Computed values

Within r²SCAN, monoclinic Sc3FeSn3 (C2/m, #12) is found to have a field gradient Vzz (Fe) of 2.04 ×10²¹ V/m² and a field gradient's asymmetry (Fe) of 0.27.

orthorhombic magnesium orthogermanate (Pnma, #62) (at 300 K) was studied in r²SCAN, where its cubic forces at classical thermal displacements percent of harmonic equals 15, its four phonon percent of heat carrying phonons scattering equals 6 and its tunnelling percent of conductivity equals 5.

Within r²SCAN, La2Y2In (R-3m) is found to have a states at the Fermi level per eV per atom of its element (La 5d) of 0.97, a states at the Fermi level per eV per atom of its element (La 4f) of 0.078, a states at the Fermi level per eV per atom of its element (Y 4d) of 0.84, a states at the Fermi level per eV per atom of its element (In 5s) of 0.013 and a states at the Fermi level per eV per atom of its element (In 5p) of 0.31.

Within optB88-vdW, tetragonal MnPt9Au2 (P4/mmm, #123) (+0.75% biaxial strain in the (100) plane) is found to have a net magnetic moment of 0.37 μB/atom.